Bi2ScBa2 (Ibam) / r2SCAN+rVV10 / N(E_F) including spin-orbit coupling: 0.25 per eV per atom
La5YBi6 (C2/m) / r2SCAN+rVV10 / N(E_F) including spin-orbit coupling: 0.17 per eV per atom